DFT results

When indium replacing tantalum (In_Ta) in ordered LiTa0.125Nb0.875O3 (R3) is calculated with the study of a defect (r2SCAN, along one configuration coordinate), the defect luminescence FWHM at room temperature is 0.73 eV and the Huang-Rhys factor of the defect is 25.7.
We ran the study of a defect (r2SCAN, along one configuration coordinate) on niobium replacing copper (Nb_Cu) in Cu2ZnGeTeS3 (Cm) and found that its defect luminescence FWHM at room temperature is 0.21 eV and its Huang-Rhys factor of the defect is 5.0.